DFT results

lithium magnesium manganese bromide (Li2MgMnBr6) [R3] by r2SCAN+U → electron occupation of the 3d subshell per manganese atom 5.2, occupied Mn 3d band centre relative to the VBM -3.04 eV, electron occupation of the 4p subshell per bromine atom 5.7, occupied Br 4p band centre relative to the VBM -1.62 eV
K3NdP2S8 [P21/c] by r2SCAN+rVV10 → electron occupation of the 3p subshell per potassium atom 6.0, occupied K 3p band centre relative to the VBM -12.91 eV, electron occupation of the 5d subshell per neodymium atom 1.8, electron occupation of the 3p subshell per phosphorus atom 2.8, electron occupation of the 3p subshell per sulfur atom 4.7, occupied S 3p band centre relative to the VBM -2.06 eV
yttrium tin antimonide (Y4SnSb3) [Pm-3m] by r2SCAN+rVV10 → electron occupation of the 4d subshell per yttrium atom 2.0, electron occupation of the 5s subshell per tin atom 1.4, occupied Sn 5s band center relative to the Fermi level -6.77 eV, electron occupation of the 5p subshell per tin atom 3.1, occupied Sn 5p band center relative to the Fermi level -1.16 eV, electron occupation of the 5s subshell per antimony atom 1.5
lead lanthanum bismuth oxide (Pb4La3BiO14) [C2] by r²SCAN → electron occupation of the 4f subshell per lanthanum atom 0.2, occupied La 4f band centre relative to the VBM -1.33 eV, electron occupation of the 6s subshell per bismuth atom 1.8, occupied Bi 6s band centre relative to the VBM -7.98 eV, electron occupation of the 6p subshell per bismuth atom 1.3, occupied Bi 6p band centre relative to the VBM -3.17 eV
La4AlSn3 intermetallic [Pmm2] by r²SCAN → electron occupation of the 5s subshell per tin atom 1.3, occupied Sn 5s band center relative to the Fermi level -7.39 eV, electron occupation of the 5p subshell per tin atom 2.8, occupied Sn 5p band center relative to the Fermi level -2.12 eV
Nb3InSn intermetallic [P2_1/m] by r²SCAN → electron occupation of the 4d subshell per niobium atom 4.3, occupied Nb 4d band center relative to the Fermi level -2.02 eV, electron occupation of the 5s subshell per indium atom 1.0, occupied In 5s band center relative to the Fermi level -6.38 eV, electron occupation of the 5p subshell per indium atom 2.2, occupied In 5p band center relative to the Fermi level -3.14 eV
LiO6TaTe [R3] by r²SCAN → electron occupation of the 2p subshell per oxygen atom 5.0, occupied O 2p band centre relative to the VBM -2.20 eV
hexagonal La(OH)3 [P63/m] by r²SCAN → electron occupation of the 5d subshell per lanthanum atom 1.1, occupied La 5d band centre relative to the VBM -2.61 eV, electron occupation of the 4f subshell per lanthanum atom 0.2, occupied La 4f band centre relative to the VBM -1.68 eV, electron occupation of the 2p subshell per oxygen atom 4.9, occupied O 2p band centre relative to the VBM -2.27 eV
LaAgAu intermetallic [Immm] by r²SCAN → electron occupation of the 5d subshell per gold atom 9.6, occupied Au 5d band center relative to the Fermi level -4.70 eV
Zr3IrAl3Si2 [P-62m] by r²SCAN → electron occupation of the 4d subshell per zirconium atom 3.2, occupied Zr 4d band center relative to the Fermi level -2.59 eV, electron occupation of the 5d subshell per iridium atom 8.1, occupied Ir 5d band center relative to the Fermi level -3.66 eV, electron occupation of the 3p subshell per aluminum atom 2.2, occupied Al 3p band center relative to the Fermi level -4.27 eV
lanthanum palladium gold arsenide (La2Pd4AuAs3) [P-4m2] by r²SCAN → electron occupation of the 5d subshell per lanthanum atom 2.0, occupied La 5d band center relative to the Fermi level -2.68 eV, electron occupation of the 4f subshell per lanthanum atom 0.2, occupied La 4f band center relative to the Fermi level -1.98 eV, electron occupation of the 4d subshell per palladium atom 9.3, occupied Pd 4d band center relative to the Fermi level -3.31 eV
nickel rhodium vanadium sulfide (NiRhVS4) [Imma] by r²SCAN → electron occupation of the 3d subshell per nickel atom 8.6, occupied Ni 3d band center relative to the Fermi level -2.10 eV, electron occupation of the 4d subshell per rhodium atom 7.8, occupied Rh 4d band center relative to the Fermi level -2.81 eV, electron occupation of the 3d subshell per vanadium atom 3.7, occupied V 3d band center relative to the Fermi level -2.10 eV
thallium lead zirconium sulfide (Tl2PbZrS4) [C2/c] by r2SCAN+rVV10 → electron occupation of the 4d subshell per zirconium atom 2.6, electron occupation of the 3p subshell per sulfur atom 4.7, occupied S 3p band centre relative to the VBM -2.71 eV
Y3MgC4 [Immm] by r²SCAN → electron occupation of the 4d subshell per yttrium atom 2.1, occupied Y 4d band center relative to the Fermi level -2.91 eV, electron occupation of the 2p subshell per carbon atom 3.3, occupied C 2p band center relative to the Fermi level -4.33 eV
manganese gallium oxide (MnGa4O8) [C2/m] by r2SCAN+U → electron occupation of the 2p subshell per oxygen atom 4.9, occupied O 2p band centre relative to the VBM -2.62 eV
CuC10N2H8I2Cl2 [P-1] by r2SCAN+rVV10 → electron occupation of the 2p subshell per nitrogen atom 3.4, occupied N 2p band centre relative to the VBM -5.14 eV, electron occupation of the 1s subshell per hydrogen atom 0.7, occupied H 1s band centre relative to the VBM -6.39 eV, electron occupation of the 3d subshell per copper atom 9.3, occupied Cu 3d band centre relative to the VBM -2.20 eV